Computed values

When Hf3ZrPd2 (space group P4mm) is calculated with PET-OMat-S (machine-learned potential), the cell volume V is 118.3 Å³ and the number of formula units Z is 1.